Computed values

crystal, symmetry, functional, result
Ta3Nb3Ir2, #155, PBEsol+DMFT, electronic specific-heat coefficient γ 10.744 mJ/(mol K²)
Ca2BiZnO5, #36, r²SCAN, S_vib at 50 K 16.2 J/(mol K); S_vib at 100 K 57.6 J/(mol K); S_vib at 200 K 144.9 J/(mol K); S_vib at 298 K 216.0 J/(mol K); S_vib at 600 K 359.1 J/(mol K); S_vib at 1000 K 470.7 J/(mol K)